Computed values

Q: What does r2SCAN meta-GGA give for Ruddlesden-Popper TiYNaO4 in Pbcm?
A: The ratio of bulk modulus to shear modulus is 2.24, the longitudinal wave speed cL is 6.65 km/s, the shear wave velocity is 3.52 km/s, the average sound velocity is 3.93 km/s, the Debye temperature θD is 505 K and the κ_min is 1.4 W m-1 K-1.

Q: What does HSE06 hybrid DFT give for Ga2S2Te in I4_1md (ε_[100] = +1%, uniaxial) (remark: doubtful)?
A: The hole eff. mass (directional harmonic avg.) is 1.717 m_e.